Simulation summary

filled skutterudite As12LaOs4 by PBEsol, quasi-harmonic to first order, at constant pressure, with the electrons' part, if any → heat capacity at constant pressure at 300 K by PBEsol 406 J/(mol K)
tetragonal Hf3Hg5Zr in I4mm, #107 by PBEsol, quasi-harmonic to first order, at constant pressure, with the electrons' part, if any → heat capacity at constant pressure at 300 K by PBEsol 230.4 J/(mol K)